Simulation summary

| crystal | symmetry | system | functional | result |
|---|---|---|---|---|
| HfMn3 | P3m1, No. 156 | - | r²SCAN+DMFT at 600 K with a fixed double counting | resistivity's change with a tenth of the assumed scattering rate 10 %; paramagnet's power factor at 600 K by DMFT 0.3 μW/(cm K²); paramagnet's electronic thermal conductivity at 600 K by DMFT 11.2 W/(m K) |
| Bi6Zn2Ru8O27 | C2 | double counting: fixed, bands: r2scan, kelvin: 600 | r²SCAN+DMFT at 600 K with a fixed double counting | resistivity's change with a tenth of the assumed scattering rate 11 %; paramagnet's electronic thermal conductivity at 600 K by DMFT 5.2 W/(m K) |